DFT results

compound & symmetry & method & result \\
\hline
C$_{14}$H$_{10}$Br$_2$N$_2$ & P2$_1$/c & r2SCAN+rVV10 & V$_{zz}$ at the N nucleus -10.3 ×10²¹ V/m²; asymmetry parameter of the electric field gradient at N 0.08; N quadrupolar coupling constant C$_Q$ (absolute value) 5.07 MHz; highest nuclear quadrupole resonance frequency of nitrogen 3.91 MHz; V$_{zz}$ at the Br nucleus 73.1 ×10²¹ V/m²; asymmetry parameter of the electric field gradient at Br 0.09 \\
lanthanum nickel carbide (LaNiC$_2$) & Amm2 & r2SCAN meta-GGA & V$_{zz}$ at the La nucleus -7.59 ×10²¹ V/m²; asymmetry parameter of the electric field gradient at La 0.78; La quadrupolar coupling constant C$_Q$ (absolute value) 37.8 MHz; highest nuclear quadrupole resonance frequency of lanthanum 7.57 MHz; V$_{zz}$ at the Ni nucleus 2.87 ×10²¹ V/m²; asymmetry parameter of the electric field gradient at Ni 0.06 \\
manganese tin selenide (MnSn$_4$Se$_5$) & I4 & r2SCAN+rVV10 & V$_{zz}$ at the Mn nucleus 2.69 ×10²¹ V/m²; asymmetry parameter of the electric field gradient at Mn 0.00; Mn quadrupolar coupling constant C$_Q$ (absolute value) 21.5 MHz; highest nuclear quadrupole resonance frequency of manganese 6.44 MHz; V$_{zz}$ at the Sn nucleus -1.87 ×10²¹ V/m²; asymmetry parameter of the electric field gradient at Sn 0.71 \\
intermetallic VNi$_2$Pt & I4/mmm & r2SCAN meta-GGA & V$_{zz}$ at the V nucleus 1.44 ×10²¹ V/m²; asymmetry parameter of the electric field gradient at V 0.03; V quadrupolar coupling constant C$_Q$ (absolute value) 1.81 MHz; highest nuclear quadrupole resonance frequency of vanadium 0.389 MHz; V$_{zz}$ at the Ni nucleus -0.06 ×10²¹ V/m² \\
rubidium strontium magnesium iodide (RbSrMgI$_5$) & C2/c & r2SCAN+rVV10 & V$_{zz}$ at the Rb nucleus 3.58 ×10²¹ V/m²; asymmetry parameter of the electric field gradient at Rb 0.24; Rb quadrupolar coupling constant C$_Q$ (absolute value) 11.6 MHz; highest nuclear quadrupole resonance frequency of rubidium 5.83 MHz; V$_{zz}$ at the Sr nucleus -4.73 ×10²¹ V/m²; asymmetry parameter of the electric field gradient at Sr 0.17 \\
calcium silver germanide (Ca$_3$Ag$_2$Ge$_4$) & C2/m & r2SCAN meta-GGA & V$_{zz}$ at the Ag nucleus -3.17 ×10²¹ V/m²; asymmetry parameter of the electric field gradient at Ag 0.95 \\
intermetallic La$_2$Pt$_5$Ga$_4$ & Fmmm & r2SCAN meta-GGA & V$_{zz}$ at the La nucleus -6.30 ×10²¹ V/m²; La quadrupolar coupling constant C$_Q$ (absolute value) 31.4 MHz; highest nuclear quadrupole resonance frequency of lanthanum 6.71 MHz; V$_{zz}$ at the Ga nucleus -9.14 ×10²¹ V/m²; asymmetry parameter of the electric field gradient at Ga 0.42 \\
YGeS & P4/nmm & r2SCAN meta-GGA & V$_{zz}$ at the S nucleus -2.56 ×10²¹ V/m²; asymmetry parameter of the electric field gradient at S 0.00; S quadrupolar coupling constant C$_Q$ (absolute value) 4.29 MHz; highest nuclear quadrupole resonance frequency of sulfur 2.15 MHz \\
PdP$_2$O$_6$ & Pmna & r2SCAN meta-GGA & V$_{zz}$ at the P nucleus -6.12 ×10²¹ V/m²; asymmetry parameter of the electric field gradient at P 0.84 \\
C$_{10}$H$_{14}$B$_2$CdCl$_4$N$_2$O$_4$ & P-1 & r2SCAN+rVV10 & V$_{zz}$ at the N nucleus 1.43 ×10²¹ V/m²; asymmetry parameter of the electric field gradient at N 0.43; N quadrupolar coupling constant C$_Q$ (absolute value) 0.705 MHz; highest nuclear quadrupole resonance frequency of nitrogen 0.605 MHz; V$_{zz}$ at the Cd nucleus -4.01 ×10²¹ V/m²; asymmetry parameter of the electric field gradient at Cd 0.31 \\
Hf2AgZn6 & P6/mmm & r2SCAN meta-GGA & V$_{zz}$ at the Hf nucleus -17.2 ×10²¹ V/m²; asymmetry parameter of the electric field gradient at Hf 0.00; Hf quadrupolar coupling constant C$_Q$ (absolute value) 1401 MHz; highest nuclear quadrupole resonance frequency of hafnium 300 MHz; V$_{zz}$ at the Ag nucleus -3.28 ×10²¹ V/m²; asymmetry parameter of the electric field gradient at Ag 0.00 \\
scandium titanium sulfide (ScTi$_2$S$_4$) & C2/m & r2SCAN meta-GGA & V$_{zz}$ at the Sc nucleus -3.39 ×10²¹ V/m²; asymmetry parameter of the electric field gradient at Sc 0.12; Sc quadrupolar coupling constant C$_Q$ (absolute value) 18.0 MHz; highest nuclear quadrupole resonance frequency of scandium 3.86 MHz; V$_{zz}$ at the Ti nucleus -2.87 ×10²¹ V/m²; asymmetry parameter of the electric field gradient at Ti 0.10 \\